Calculated properties

Formula & Symmetry & Case & Functional & Remark & Uniaxial tensile stress (negative in compression) [GPa] \\
\hline
ordered Sc0.5Al0.5N & Pmc2_1, #26 & -0.75% uniaxial strain along [010] & GGA-PBEsol & doubtful & -0.782 \\